{"formula": "F-43m AlSb(110) on P-4m2 InGaSb2(112) [zincblende (110)]", "xc": "r2SCAN+rVV10 with dielectric-dependent hybrid r2SCAN band edges", "remark": "not checked against measurements", "valence band offset E_v(AlSb) − E_v(InGaSb₂) [eV]": -0.66, "conduction band offset E_c(AlSb) − E_c(InGaSb₂) [eV]": 0.96}